DFT results

orthorhombic In2Ni(010) surface (Fddd, #70), 9.4 Å film
functional: DFT-LDA
electron work function: 4.2 eV

1L-AlOCl/1L-GaGeTe
functional: r2SCAN+rVV10
interlayer adhesion energy: 10.7 meV/Å²
van der Waals gap: 3.62 Å
interface dipole: -0.0738 eV

monoclinic CeBrCl3 (C2/m, #12)
functional: r2SCAN+rVV10 shifted to the HSE06 gap
computed optical absorption onset relative to Eg: 0.16 eV
direct optical absorption onset E_onset at 10 μm⁻¹: 2.11 eV
coefficient of direct absorption for 589 nm light: 9.7 per μm
maximum theoretical PV efficiency for a 0.5-micrometer-thick absorber (direct absorption only): 22.8 %

rhombohedral HfIn2I6 (R-3, #148)
functional: r2SCAN+rVV10
shear modulus: 4.9 GPa
elastic modulus (E): 13.1 GPa
Poisson ratio: 0.35
ρ_calc: 5.42 g cm⁻³
bulk modulus: 13.7 GPa
universal anisotropy index A^U: 3.2

Tm2CdGe2 (P4/mbm)
functional: r2SCAN meta-GGA
Tm-5d N(EF) per eV per Tm atom: 0.46
Cd-4d N(EF) per eV per Cd atom: 0.013
Ge-4s N(EF) per eV per Ge atom: 0.004
Ge-4p N(EF) per eV per Ge atom: 0.14

orthorhombic Ni2ScLaSi4 (Amm2, #38)
functional: r2SCAN meta-GGA
EFG Vzz (La): 6.61 ×10²¹ V/m²
La quadrupolar asymmetry parameter ηQ: 0.42
La NQCC (absolute value): 32.9 MHz
position of the highest-frequency peak in the lanthanum NQR spectrum: 6.93 MHz
EFG Vzz (Sc): 0.76 ×10²¹ V/m²
Sc quadrupolar asymmetry parameter ηQ: 0.67

orthorhombic Zn5Pd6Zr (Cmmm, #65)
functional: r2SCAN meta-GGA
EFG Vzz (Zr): -3.71 ×10²¹ V/m²
Zr quadrupolar asymmetry parameter ηQ: 0.82
Zr NQCC (absolute value): 15.8 MHz
position of the highest-frequency peak in the zirconium NQR spectrum: 4.30 MHz

tetragonal AlHg2CuSe4 (I-4, #82), electron self-trapping
functional: r2SCAN+rVV10
remark: no self-trapped carrier was found
energy gain upon self-trapping: 0.00 eV